Computed values

Calculations on Hf1 Pb1 S3 [No. 161] (biaxially strained by -2.4% in the (0001) plane, cell otherwise fixed) with DFT (r2SCAN) yield a hole mass (harmonic mean over directions) of 0.624 m_e and a mean in-plane stress, positive in tension of -5.497 GPa.
Calculations on Al2 Cu2 Ti1 [No. 139] with WC yield a net moment of 0.15 μB per atom.
Calculations on Se2 Si1 [No. 14] (300 K) with r2SCAN+rVV10 yield a median speed (heat carriers along the worst direction) of 1.0 km/s and a median lifetime (heat carriers along the worst direction) of 19 ps.
With DFT (r2SCAN), we obtain for Cu1 Mg4 Pd3 [No. 65] a density of states within about 0.4 eV of the Fermi level of 0.338 states/eV per atom and an energy relative to the I4/mmm order of -0.089 meV/atom.
With hybrid DFT (HSE06), we obtain for In2 Mg1 Te4 [No. 87] an energy of formation of -0.54 eV per atom.
With r2SCAN+rVV10, we obtain for Ca2 In2 S5 [No. 164] (300 K) a lattice thermal conductivity (a) of 11 W/(m K), a lattice thermal conductivity (b) of 11 W/(m K) and a lattice thermal conductivity (c) of 1.9 W/(m K).
With hybrid DFT (HSE06), we obtain for Li$_{\mathrm{Be}}$-B$_{\mathrm{Be}}$ in wurtzite BeO [No. 186] (remark: B_Be–Li_Be(-6) can rearrange into a lower defect; some electrons of B_Be–Li_Be(-6) may be the host's own; B_Be–Li_Be(-6) may not be converged; B_Be(-4) can rearrange into a lower defect; B_Be(-4) may not be converged) a binding energy (positive if they attract) (B_Be(-4) + Li_Be(-1) + e⁻ → B_Be–Li_Be(-6)) of -1.93 eV.
Calculations on As1 Pb1 Rh2 [No. 26] with TM yield a density of states within about 0.2 eV of the Fermi level of 0.309 states/eV per atom.
Calculations on holes in Li8 O6 Si1 [No. 185] with HSE06+SOC (remark: The holes are so heavy that they may hop rather than move in bands, which the calculation assumes) yield a Seebeck coefficient at 900 K (doping 1e+18 per cm³) of 885 μV/K, a Seebeck coefficient at 900 K (doping 1e+19 per cm³) of 687 μV/K, a Seebeck coefficient at 900 K (doping 1e+20 per cm³) of 488 μV/K and a Seebeck coefficient at 900 K (doping 1e+21 per cm³) of 290 μV/K.
Calculations on Ba2 Sb3 Sr2 [No. 12] with r2SCAN+rVV10 yield an electron density of states mass of 0.88 m_e, an effective density of conduction states at 300 K of 2.1e+19 per cm³, a distance to the next conduction band of 0.34 eV, a hole mass of 1.8 m_e, a hole density of states mass of 4.1 m_e and an effective density of valence states at 300 K of 2.1e+20 per cm³.
With r2SCAN+rVV10, we obtain for AuI2 [C2/m] a volume of 34.7 Å³ per atom.
With r2SCAN+rVV10 with HSE06 band edges, we obtain for the Sb$_{\mathrm{Sn}}$ defect in ordered MgSn$_{0.5}$Si$_{0.5}$As$_{2}$ [No. 82] a zero phonon line (hole capture at charge 0) of 1.30 eV, a relaxation energy (hole capture at charge 0) of 0.20 eV, a mean phonon energy (hole capture at charge 0) of 28 meV, a lower bound on the Huang Rhys factor (hole capture at charge 0) of 7.0, a classical barrier to nonradiative capture (hole capture at charge 0) of 1.53 eV and an emission peak if radiative (hole capture at charge 0) of 1.10 eV.